DFT results

tetragonal CuHf4Rh3 (#139) by r²SCAN => total DOS at the Fermi energy calculated with SOC 0.69 per eV per atom, cohesive energy with SOC 6.17 eV/atom
Sc2OSe2 (C2/m) by HSE06+SOC => intrinsic carrier conc. (T = 900 K) 7.8e+14 cm⁻³